First-principles data

formula	space group	functional	result
RuSnNi<sub>2</sub>O<sub>6</sub>	R-3m	r2SCAN+U+rVV10	unit cell volume (hexagonal axes) 331.5 Å³; number of atoms in the cell 30; volume per atom 11.05 Å³
Al	Fm-3m	PBE	unit-cell volume 65.94 Å³; number of atoms in the cell 4
Pd4GaSi3	R3	r2SCAN+rVV10	unit cell volume (hexagonal axes, 24 atoms) 337.2 Å³
K<sub>2</sub>OHBr	P2<sub>1</sub>/m	r2SCAN+rVV10	cell volume (10 atoms) 222.3 Å³
RuLi<sub>2</sub>O<sub>4</sub>	Pc	r2SCAN	unit cell volume 184.8 Å³; number of formula units Z 2; volume per atom 13.20 Å³
ZrP<sub>12</sub>	Fm-3m	r2SCAN	cell volume V 1017 Å³; number of atoms in the cell 52
GeGaSbTe<sub>4</sub>	R3m	rVV10	unit cell volume (hexagonal axes) 632.1 Å³; number of atoms in the cell 21
Bi<sub>2</sub>Li<sub>9</sub>Sb	Immm	PBEsol	volume of the conventional unit cell 430.7 Å³; number of formula units Z 2